Simulation summary

cubic Ca2ZnGe [Fm-3m] by PET-OMat-S (machine-learned potential) => lowest optical phonon at the zone centre (negative if imaginary) 83.45 cm⁻¹